Simulation summary

DFT-HSE06 predicts that Rb2CdF2I2 (I4/mmm, #139) has a cell volume V (Z = 2) of 419.6 Å³ and a volume per atom of 29.97 Å³.

SevenNet-0+D3(BJ) (machine-learned potential) gives Cs2La2TeSe3 (P3m1, #156) a unit cell volume (8 atoms) of 295.5 Å³.